DFT results

According to DFT (PBEsol), cubic TiCo7 [Fm-3m] has a formation energy of -0.1 eV/atom.
According to r2SCAN meta-GGA, monoclinic Ru4Al13 [C2/m] has a volume of 15 Å³/atom.
According to r²SCAN with HSE06 band edges, interstitial H in YZnPO [R-3m] (in the growth that favours it most) has a formation energy with Fermi level at valence band top (charge +1) of 1.32 eV and a formation energy with Fermi level at valence band top (charge -1) of 1.78 eV.
According to r2SCAN meta-GGA, monoclinic ZnGa [C2/m] has a wavelength (dip in reflectance) of 700 nm and a reflectance (dip in reflectance) of 78 %.
According to r2SCAN meta-GGA, rhombohedral Co4Ga3Sn [R-3m] has an elastic constant (C11) of 283 GPa, an elastic constant (C12) of 114 GPa, an elastic constant (C13) of 117 GPa, an elastic constant (C33) of 230 GPa, an elastic constant (C44) of 73.6 GPa and an elastic constant (C14) of -19.1 GPa.
At the r2SCAN meta-GGA level, VIr3/InGaAs2(001) shows an interface energy of 1.34 J/m².
According to r²SCAN with HSE06 band edges, La on Zr's site in La4Zr3O12 [P1] (site 1a at 0.84 0.7 0.46, in the growth that favours it most) (remark: further charges may be stable) has a formation energy with Fermi level in mid gap of -1.10 eV.
According to HSE06 hybrid DFT, monoclinic Lu5Ir2(001) [C2/c] (10.4-Å-thick slab) (remark: doubtful: it includes the strain energy of another functional's geometry) has a surface energy of 1.3 J/m2.